DFT results

r2SCAN+rVV10 run on La4GeS3 [I4/mmm] finished: bare Drude plasma energy = 3.86 eV, smallest eigenvalue of the unscreened plasma frequency tensor = 3.63 eV, energy of the lowest-lying plasmon = 12.27 eV, total solar absorptance of an opaque surface = 60 %, visible light transmittance of a 10 nm film = 56 %, width of the hyperbolic region = 0.00 eV
r2SCAN meta-GGA run on rhombohedral V6CN3 [No. 146] finished: bare Drude plasma energy = 3.07 eV, smallest eigenvalue of the unscreened plasma frequency tensor = 2.98 eV, energy of the lowest-lying plasmon = 14.95 eV, LSPR quality factor −ε′/ε″ (λ = 633 nm) = 0.14, total solar absorptance of an opaque surface = 39 %, visible light transmittance of a 10 nm film = 20 %
r2SCAN meta-GGA run on tetragonal CrCoRh4Ga2 [No. 123] finished: bare Drude plasma energy = 2.62 eV, energy of the lowest-lying plasmon = 16.89 eV, total solar absorptance of an opaque surface = 43 %, visible light transmittance of a 10 nm film = 19 %, width of the hyperbolic region = 0.00 eV, interband ε2 averaged over 800–2500 nm = 37
r2SCAN meta-GGA run on Sc6Ge2AsS3 [C2/m] finished: bare Drude plasma energy = 3.44 eV, smallest eigenvalue of the unscreened plasma frequency tensor = 3.33 eV, energy of the lowest-lying plasmon = 17.91 eV, total solar absorptance of an opaque surface = 58 %, visible light transmittance of a 10 nm film = 35 %, width of the hyperbolic region = 0.00 eV